{"compound": "Ba5B4TeO14", "space_group": "#128", "method": "r²SCAN", "remark": "without LO-TO splitting", "top optical phonon [cm⁻¹]": 1449}
{"compound": "Sc2ZnAl", "space_group": "#123", "system": "biaxially strained by +1% in the (110) plane", "method": "PBEsol", "remark": "without LO-TO splitting", "top optical phonon [cm⁻¹]": 272}
{"compound": "PbCd3TeSSe2", "space_group": "Cm", "method": "PBEsol", "remark": "without LO-TO splitting", "top optical phonon [cm⁻¹]": 261}
{"compound": "HfSn2GeO8", "space_group": "#12", "method": "r²SCAN", "remark": "without LO-TO splitting", "top optical phonon [cm⁻¹]": 793}
{"compound": "InAl3S4", "space_group": "P63mc", "method": "rVV10", "remark": "without LO-TO splitting", "top optical phonon [cm⁻¹]": 467}
{"compound": "MgCdZnSe3", "space_group": "#160", "system": "with the lattice vectors of MgCdZnS3", "method": "HSE06", "remark": "without LO-TO splitting", "top optical phonon [cm⁻¹]": 358}
{"compound": "InPO2", "space_group": "#166", "method": "r²SCAN", "remark": "without LO-TO splitting", "top optical phonon [cm⁻¹]": 512}
{"compound": "Sb2O2S", "space_group": "P21/m", "method": "r²SCAN+rVV10", "remark": "has imaginary modes; without LO-TO splitting", "top optical phonon [cm⁻¹]": 619}
{"compound": "Sc2SbS", "space_group": "#187", "method": "PET-MAD-S 1.6 (machine-learned potential)", "remark": "without LO-TO splitting", "top optical phonon [cm⁻¹]": 283}
{"compound": "Ag2MnGaSe4", "space_group": "#82", "method": "r²SCAN+rVV10", "remark": "without LO-TO splitting", "top optical phonon [cm⁻¹]": 242}
{"compound": "MgCdHg2Te4", "space_group": "#111", "method": "PBEsol", "remark": "without LO-TO splitting", "top optical phonon [cm⁻¹]": 244}
{"compound": "AlGaSnI6", "space_group": "#146", "system": "under uniaxial strain of +1% in the [1-100] direction, other dimensions fixed", "method": "rVV10", "remark": "without LO-TO splitting", "top optical phonon [cm⁻¹]": 347}
{"compound": "CdTlP3O6", "space_group": "#146", "method": "SevenNet-0 (machine-learned potential)", "remark": "without LO-TO splitting", "top optical phonon [cm⁻¹]": 957}
{"compound": "HfS", "space_group": "#194", "system": "with the lattice vectors of TiS", "method": "r²SCAN", "remark": "without LO-TO splitting", "top optical phonon [cm⁻¹]": 436}
{"compound": "CoSn", "space_group": "#194", "method": "HSE06", "remark": "without LO-TO splitting", "top optical phonon [cm⁻¹]": 241}
{"compound": "TiPdGe", "space_group": "#189", "system": "+3.6% biaxial strain parallel to (0001), zero out-of-plane strain", "method": "SevenNet-0 (machine-learned potential)", "remark": "without LO-TO splitting", "top optical phonon [cm⁻¹]": 185}
{"compound": "VNb2", "space_group": "#139", "system": "with the lattice vectors of VMo2", "method": "HSE06", "remark": "without LO-TO splitting", "top optical phonon [cm⁻¹]": 241}
{"compound": "AgSeF6", "space_group": "#225", "method": "r²SCAN", "remark": "without LO-TO splitting", "top optical phonon [cm⁻¹]": 474}
{"compound": "Ag2GeSe2Te", "space_group": "#44", "method": "PBEsol", "remark": "without LO-TO splitting", "top optical phonon [cm⁻¹]": 271}
{"compound": "Cs2LiFe(CN)6", "space_group": "#225", "method": "r²SCAN", "remark": "has imaginary modes; without LO-TO splitting", "top optical phonon [cm⁻¹]": 2196}
{"compound": "ZnRh7", "space_group": "#225", "method": "HSE12", "remark": "without LO-TO splitting", "top optical phonon [cm⁻¹]": 259}
{"compound": "Ti2In", "space_group": "#63", "system": "biaxially strained by -1.5% in the (001) plane", "method": "r²SCAN", "remark": "without LO-TO splitting", "top optical phonon [cm⁻¹]": 289}
{"compound": "C12H16CoN2O8", "space_group": "#44", "method": "r²SCAN+rVV10", "remark": "without LO-TO splitting", "top optical phonon [cm⁻¹]": 3380}
{"compound": "AgSeO3", "space_group": "P21/m", "method": "PBEsol", "remark": "without LO-TO splitting", "top optical phonon [cm⁻¹]": 767}
{"compound": "Zr3SiO8", "space_group": "#121", "method": "PBEsol", "remark": "without LO-TO splitting", "top optical phonon [cm⁻¹]": 826}
{"compound": "VIr2Zn", "space_group": "P4/mmm", "system": "+2% biaxial strain in the (001) plane", "method": "PET-OMat-S (machine-learned potential)", "remark": "without LO-TO splitting", "top optical phonon [cm⁻¹]": 276}
{"compound": "InGa4P4Sb", "space_group": "#160", "method": "r²SCAN", "remark": "without LO-TO splitting", "top optical phonon [cm⁻¹]": 378}
{"compound": "CaZnP", "space_group": "#12", "method": "HSE06", "remark": "without LO-TO splitting", "top optical phonon [cm⁻¹]": 285}
{"compound": "CaMgZn2Al", "space_group": "I-4m2", "method": "PBEsol", "remark": "without LO-TO splitting", "top optical phonon [cm⁻¹]": 276}
{"compound": "ScMnPd6", "space_group": "#123", "method": "PBEsol", "remark": "without LO-TO splitting", "top optical phonon [cm⁻¹]": 223}
{"compound": "CoNi3", "space_group": "#166", "system": "biaxially strained by +0.8% in the (0001) plane", "method": "EAM (force field)", "remark": "without LO-TO splitting", "top optical phonon [cm⁻¹]": 307}
{"compound": "Ga3BN2P2", "space_group": "#156", "system": "with the lattice vectors of Al3BN2P2", "method": "PBEsol", "remark": "without LO-TO splitting", "top optical phonon [cm⁻¹]": 890}